Calculated properties

According to WC, Co2Mg3 (P-3m1) has a cell volume (5 atoms) of 84.84 Å³.
At the DFT (r2SCAN) level, HgCdSe2 (P3m1) shows a cell volume (12 atoms) of 352.0 Å³ and a volume per atom of 29.33 Å³.
According to r²SCAN+rVV10, Tl6PbBr8 (R-3) has a cell volume (hexagonal axes) of 1581 Å³ and a number of atoms in the cell of 45.
According to DFT (r2SCAN), spinel In₂MgS₄ has a cell volume of 1258 Å³ and a number of formula units Z of 8.
According to MACE-MPA-0 (machine-learned potential), tetragonal CoIn₄NiSc₆ (I4/mmm, tetragonal) has a cell volume of 484.8 Å³ and a number of formula units Z of 2.
At the rMS-RPBEl level, hexagonal CTi₃Zn (P6₃/mmc, hexagonal) shows a cell volume (10 atoms) of 141.5 Å³.
At the r²SCAN0 level, kyanite (Al2SiO5) (P-1) shows a cell volume of 288.0 Å³ and a number of atoms in the cell of 32.
According to r²SCAN+rVV10, Cs2MnZnAs2 (Pccm) has a cell volume (12 atoms) of 334.6 Å³.
According to DFT (PBE), orthorhombic CdHgS₂ (Pmn2₁, orthorhombic) has a cell volume of 211.8 Å³ and a number of formula units Z of 2.
According to DFT (r2SCAN), orthorhombic BFeNi₂ (Pnma, orthorhombic) has a cell volume (Z = 4) of 152.5 Å³.
At the hybrid DFT (HSE06) level, trigonal AlGa₂La (P3̄m1, trigonal) shows a cell volume (8 atoms) of 187.0 Å³.
At the r²SCAN+U level, triclinic CoF₆Nb (P1̄, triclinic) shows a cell volume (Z = 2) of 206.6 Å³.
At the r²SCAN+rVV10 level, cubic F₆LiNRb₂ (Fm3̄m, cubic) shows a cell volume of 506.2 Å³ and a number of atoms in the cell of 40.
According to r²SCAN+rVV10, monoclinic BrCl₇Sc₃ (Cm, monoclinic) has a cell volume (22 atoms) of 555.5 Å³.
According to Stillinger-Weber (force field), monoclinic ordered ZnSe₀.₂Te₀.₈ (Cm, monoclinic) has a cell volume (20 atoms) of 543.7 Å³.
At the r²SCAN+rVV10 level, BiAlBr6 (R3) shows a cell volume (hexagonal axes, Z = 3) of 745.4 Å³.